[WC] GaIn2P2As (Imm2): unit-cell volume = 298.2 Å³, number of atoms in the cell = 12, volume per atom = 24.85 Å³
[r²SCAN] Lu2NS (P6_3/mmc): unit-cell volume = 129.9 Å³, number of atoms in the cell = 8
[MACE-MPA-0 (machine-learned potential)] AlRuLa2O6 (R-3): unit-cell volume (hexagonal axes) = 359.2 Å³, number of atoms in the cell = 30, volume per atom = 11.97 Å³
[r²SCAN] ZnPtPd14 (Amm2): unit-cell volume (32 atoms) = 476.2 Å³
[HSE06+D3] C22H24S2 (P-1): unit-cell volume = 449.7 Å³, number of formula units Z = 1, volume per atom = 9.368 Å³
[EAM (force field)] Mo5Ti3 (C2/m): unit-cell volume (Z = 2) = 260.2 Å³, volume per atom = 16.26 Å³
[r²SCAN] CrLiKO4 (I-4): unit-cell volume (Z = 2) = 243.4 Å³
[r²SCAN] Al3PdZr2 (R-3m): unit-cell volume (hexagonal axes, Z = 3) = 312.1 Å³, volume per atom = 17.34 Å³
[r²SCAN] Ta3AsTe3 (P6_3/m): unit-cell volume (Z = 2) = 334.5 Å³
[r²SCAN] AgYYbS3 (C2/m): unit-cell volume (Z = 4) = 517.7 Å³, volume per atom = 21.57 Å³
[r2SCAN+U] Mo2Ba2F11 (P3_2): unit-cell volume = 738.0 Å³, number of atoms in the cell = 45, volume per atom = 16.40 Å³
[r2SCAN+rVV10] AsO2 (Pnma): unit-cell volume = 321.4 Å³, number of atoms in the cell = 24
[PBEsol] GaInZnS3Te (P1): unit-cell volume (Z = 1) = 171.8 Å³
[rigid-ion Morse (force field)] ZnMgO2 (Pmc2_1): unit-cell volume (8 atoms) = 94.79 Å³
[SevenNet-l3i5 (machine-learned potential)] CoNiB2 (Pmn2_1): unit-cell volume = 63.54 Å³, number of atoms in the cell = 8
[HSE06] TlScTe2O8 (P-3m1): unit-cell volume (Z = 1) = 227.6 Å³
[r²SCAN] B32 ZnLi: unit-cell volume = 226.4 Å³, number of atoms in the cell = 16, volume per atom = 14.15 Å³
[r²SCAN] Pb4Sn4S2Te5Se (P2/m): unit-cell volume = 493.1 Å³, number of atoms in the cell = 16
[r²SCAN] Nb3PSe3 (P6_3/m): unit-cell volume (14 atoms) = 295.8 Å³, volume per atom = 21.13 Å³
[r2SCAN+D3] Li2In2SiSe6 (Cc): unit-cell volume = 1102 Å³, number of atoms in the cell = 44, volume per atom = 25.05 Å³
[PBE] Na5Ag3O4 (I4/mmm): unit-cell volume (24 atoms) = 394.8 Å³
[LAK] SnSiO4 (Cmmm): unit-cell volume = 119.9 Å³, number of formula units Z = 2
[LDA] HfNbS2Te2 (P3m1): unit-cell volume (Z = 1) = 135.9 Å³, volume per atom = 22.66 Å³
[MACE-MPA-0 (machine-learned potential)] RhO2 (Fm-3m): unit-cell volume = 115.4 Å³, number of formula units Z = 4